Computed values

- Ge2N2O (Cmc21): DFT (PBEsol) cell volume V (20 atoms) 279.4 Å³
- monoclinic sodium metathioantimonite (C2/c, #15): HSE06+D3 unit cell volume (16 atoms) 356.2 Å³
- WNbC2 (R-3m, #166): DFT (PBE) volume of the conventional unit cell (hexagonal axes, 12 atoms) 129.8 Å³
- Au6In3Sb2 (P21/c): DFT (PBEsol) volume of the conventional unit cell (Z = 2) 469.8 Å³
- BaCoP2 (Cmcm, #63): r2SCAN meta-GGA volume of the unit cell 353.8 Å³, number of atoms in the cell 16, volume per atom 22.11 Å³
- TiAs (Fm-3m): DFT (PBEsol) unit cell volume (8 atoms) 134.7 Å³
- ordered PtSe1.5Te0.5 (P3m1, #156): r2SCAN+rVV10 unit cell volume 131.5 Å³, number of atoms in the cell 6
- Ge10SnSi3C2 (Cm): PET-MAD-S 1.6 (machine-learned potential) unit cell volume 629.0 Å³, number of formula units Z 2
- zircon gadolinium orthovanadate: SevenNet-l3i5 (machine-learned potential) volume of the conventional unit cell 342.1 Å³, number of formula units Z 4, volume per atom 14.26 Å³
- VMoC2 (R-3m): r2SCAN meta-GGA unit-cell volume (hexagonal axes, Z = 3) 115.7 Å³, volume per atom 9.640 Å³
- ordered In0.5Al0.25Ga0.25Te (I-42m, #121): r2SCAN+SOC unit cell volume 499.7 Å³, number of atoms in the cell 16
- K6ZnCdH10 (I-42m, #121): PET-OMat-S (machine-learned potential) unit cell volume 669.7 Å³, number of formula units Z 2
- Tl2CuVCl6 (P-3m1): r2SCAN+U+rVV10 unit-cell volume 235.9 Å³, number of formula units Z 1
- GeSiC (P3m1, #156): PET-OMAD-S (machine-learned potential) unit-cell volume 82.96 Å³, number of atoms in the cell 6, volume per atom 13.83 Å³
- dysprosium(III) hydride (P63/mmc, #194): MACE-MPA-0 (machine-learned potential) unit cell volume (Z = 2) 75.89 Å³
- LaPt3AuB (P6/mmm, #191): r2SCAN meta-GGA volume of the conventional unit cell 205.9 Å³, number of atoms in the cell 12, volume per atom 17.16 Å³